Simulation summary

Within r²SCAN, Pd5Ag2Sb in I4/mmm is found to have a conventional cell volume (16 atoms) of 257.6 Å³ and a volume per atom of 16.10 Å³.
Within GFN1-xTB (tight binding), AlGa3P4 in P-43m is found to have a conventional cell volume of 177.8 Å³ and a number of formula units Z of 1.